{"formula": "Ta2 Ti1 W1", "sg": "P4/mmm", "xc": "LDA", "remark": "doubtful: it includes the strain energy of another functional's geometry", "E_form [eV per atom]": 0.02}
{"formula": "Mg4 N4 V1", "sg": "P-43m", "xc": "LDA", "remark": "doubtful: it includes the strain energy of another functional's geometry", "E_form [eV per atom]": -0.59}
{"formula": "Be2 Cu1 Ga1 S4", "sg": "I-42m", "xc": "PBE0", "E_form [eV per atom]": -0.94}
{"formula": "Ag4 Mg1 Sb2", "sg": "R-3m", "xc": "r²SCAN", "E_form [eV per atom]": -0.04}
{"formula": "YScAu2Cd2", "sg": "P4/mmm", "case": "1 + 1 superlattice", "xc": "PBEsol", "E_form [eV per atom]": -0.56}
{"formula": "F4 Gd1 Li1", "sg": "I41/a", "xc": "vdW-DF-cx", "E_form [eV per atom]": -3.78}
{"formula": "GaVO3", "sg": "R-3", "xc": "r²SCAN+U", "E_form [eV per atom]": -2.32}
{"formula": "In3 S6 Sb1", "sg": "P21/m", "xc": "r²SCAN+rVV10", "E_form [eV per atom]": -0.63}
{"formula": "Al5 Mg1 Pt2", "sg": "Immm", "xc": "r²SCAN", "E_form [eV per atom]": -0.67}
{"formula": "K2LiMnP2", "sg": "Ibam", "xc": "r²SCAN", "E_form [eV per atom]": -0.64}
{"formula": "ordered Sn0.5Ge0.5Te", "sg": "Cm", "xc": "r²SCANh", "E_form [eV per atom]": -0.13}
{"formula": "Cs1 O5 P1 V1", "sg": "P212121", "xc": "r²SCAN+U", "E_form [eV per atom]": -2.56}
{"formula": "Cd2GeSiAsP3", "sg": "P1", "xc": "PBEsol", "E_form [eV per atom]": -0.13}
{"formula": "Eu1 Ge2 Zn2", "sg": "P4/nmm", "xc": "r²SCAN", "E_form [eV per atom]": -0.45}
{"formula": "Cl1 Cu1 P1", "sg": "R-3m", "xc": "r²SCAN+rVV10", "E_form [eV per atom]": -0.50}
{"formula": "C1 Mg2 Ni4", "sg": "I41/amd", "xc": "PBEsol", "E_form [eV per atom]": -0.17}
{"formula": "Hg1 Se4 Te1 Zn4", "sg": "Imm2", "xc": "PBEsol", "E_form [eV per atom]": -0.50}
{"formula": "C1 In2 Nb2 Ti4", "sg": "I4/mmm", "xc": "r²SCAN", "E_form [eV per atom]": -0.36}
{"formula": "Cu1 Fe2 Ga7 Ru2", "sg": "C2", "xc": "r²SCAN", "E_form [eV per atom]": -0.12}
{"formula": "Ag1 O4 Se1", "sg": "C2/c", "xc": "r²SCAN", "E_form [eV per atom]": -0.48}
{"formula": "C1 Ge3 Pb2", "sg": "P3m1", "xc": "HSE06", "E_form [eV per atom]": 0.64}
{"formula": "B1 Cs1 Li2 S3", "sg": "Pnma", "xc": "r²SCAN", "E_form [eV per atom]": -1.25}
{"formula": "NaCa2VF8", "sg": "Cmmm", "xc": "r²SCAN+U", "E_form [eV per atom]": -3.67}
{"formula": "Ca1 Ga2 Zn2", "sg": "I4/mmm", "xc": "r²SCAN", "E_form [eV per atom]": -0.37}
{"formula": "Fe3 O7 Ta1", "sg": "R-3m", "xc": "r²SCAN+U+rVV10", "E_form [eV per atom]": -2.00}
{"formula": "HfCoBC", "sg": "P4/nmm", "xc": "r²SCAN", "E_form [eV per atom]": -0.63}
{"formula": "PbGaAlO4", "sg": "P4/nbm", "xc": "HSE06", "E_form [eV per atom]": -1.90}
{"formula": "O3 Ra1 Sn1", "sg": "P63/mmc", "xc": "r²SCAN", "E_form [eV per atom]": -2.36}
{"formula": "GaAl2P2Sb", "sg": "I-4m2", "xc": "r²SCAN+SOC", "E_form [eV per atom]": -0.44}
{"formula": "Co3 Fe2 Ni2 Pt1", "sg": "Cmmm", "xc": "r²SCAN", "E_form [eV per atom]": -0.13}
{"formula": "CdHg3ZnS5", "sg": "R3m", "xc": "LDA", "E_form [eV per atom]": -0.46}
{"formula": "Au1 Pd14 Sb1", "sg": "Amm2", "xc": "r²SCAN", "E_form [eV per atom]": -0.09}